Calculated properties

## CaCd7Al4As4S8 (space group R3m)
r2SCAN+rVV10 results
shear modulus of elasticity: 18 GPa
E-modulus: 50 GPa

## InGeF5 (space group #12)
r2SCAN+rVV10 results
shear modulus of elasticity: 20.3 GPa
E-modulus: 50.9 GPa
Poisson's ratio: 0.26
calculated density: 4.43 g cm⁻³
inverse volume compressibility: 24.3 GPa
universal elastic anisotropy index: 9.0

## Ta4AlGe (space group I422)
r²SCAN results
shear modulus of elasticity: 117 GPa
E-modulus: 294 GPa
Poisson's ratio: 0.26
calculated density: 13.5 g cm⁻³
inverse volume compressibility: 204 GPa
universal elastic anisotropy index: 0.38

## Tm2Cr2C3 (space group #12)
r²SCAN results
shear modulus of elasticity: 85.2 GPa
E-modulus: 218 GPa
Poisson's ratio: 0.28
calculated density: 8.75 g cm⁻³
inverse volume compressibility: 163 GPa
universal elastic anisotropy index: 0.51